r2SCAN meta-GGA predicts that Ca4 In3 Pd1 in No. 123 has a DOS(E_F) of 0.49 per eV per atom. r2SCAN meta-GGA predicts that the 119Sn Mössbauer spectrum of Pd14AuSn in Amm2 has a δ(Sn) relative to CaSnO3 or SnO2 of 1.50 mm/s, a Sn Mössbauer ΔE_Q of -0.43 mm/s, a principal EFG component V_zz at the Sn site of 5.15 ×10²¹ V/m² and a η_Q(Sn) of 0.10.